Measurements on MgTiO3 (R-3) find a formation enthalpy of -3.2672 eV/atom. We ran r2SCAN+U on geikielite (MgTiO3) (R-3, no. 148) and found that its formation enthalpy is -3.25 eV atom⁻¹.
We ran r2SCAN on Hf1 Mg1 Sc2 (R3m, no. 160) and found that its formation enthalpy is 0.05 eV atom⁻¹.
We ran r2SCAN+rVV10 and r2SCAN on Ge3TeSe2 (P3m1) and found that its C11 is 106 GPa, its C12 is 25.9 GPa, its C13 is 24.1 GPa, its C33 is 38.5 GPa, its C44 is 35.0 GPa and its C14 is 22.1 GPa.
As measured, O3 Pb1 Ti1 (tetragonal perovskite, P4mm) has a bulk modulus of 85.7 GPa (X-ray diffraction). We ran r2SCAN+rVV10 on O3 Pb1 Ti1 (C2/m, no. 12) and found that its bulk modulus (K) is 76.9 GPa.
We ran r2SCAN on Al2 Au1 Pt1 Ti2 (P-6m2, no. 187) and found that its electronic density of states at the Fermi level N(E_F) is 0.43 per eV per atom.
When a (010)-oriented As1 P1 Si1 Zn1 surface (Cc, no. 9) (terminated by SiP over ZnAs, from the bulk band edges) is calculated with HSE06, the surface ionisation energy is 5.61 eV.
We ran r2SCAN on Be2 Dy2 Ge1 O7 (P-421m, no. 113) (remark: signs depend on the cell's orientation) and found that its d14 coefficient is 3.3 pC/N and its d36 coefficient is 2.0 pC/N.
When Sr4TlSn3 (Pmm2) is calculated with r2SCAN, the calculated band gap including spin-orbit coupling is 0.00 eV.